First-principles data

r2SCAN predicts that Sr3Ni2Cu4P6 [Immm] has a shear modulus of 50 GPa and a Young's modulus of 126 GPa.
r2SCAN gives Zr12AgIn3 [P4/mmm] a shear modulus of 46.2 GPa, a Young's modulus of 120 GPa, a Poisson's ratio ν of 0.30, a density ρ of 7.29 g/cm^3, a bulk modulus B of 99.8 GPa and a universal anisotropic index of 0.46.
r2SCAN gives CaLaPt [Pnma] a shear modulus of 17 GPa and a Young's modulus of 47 GPa.
r2SCAN gives RuIr4Ga5 [P4/mmm] a shear modulus of 93.6 GPa, a Young's modulus of 249 GPa, a Poisson's ratio ν of 0.33, a density ρ of 14.7 g/cm^3, a bulk modulus B of 244 GPa and a universal anisotropic index of 0.07.